CaGe2Te3 (space group Immm) by HSE06 → calculated smallest direct gap 1.247 eV, hole mass (harmonic mean over directions) 0.121 m_e
Nb2SiTe4 (space group P21/c), N on Te's site, site 4e at 0.38 0.52 0.62, in the growth that favours it most by r2SCAN+rVV10 with HSE06 band edges → formation energy with Fermi level in mid gap 2.99 eV
Ca2Ag3AlSn4 (space group P-4m2) by r2SCAN → field gradient Vzz (Ca) 1.12 ×10²¹ V/m², field gradient's asymmetry (Ca) 0.21, quadrupole coupling size (Ca) 1.10 MHz, highest NQR line (Ca) 0.235 MHz, field gradient Vzz (Al) -1.04 ×10²¹ V/m², field gradient's asymmetry (Al) 0.00
AgGeF6 (space group C2/m) by r2SCAN+rVV10 → mean spins with what they induce (Ag) 1 μB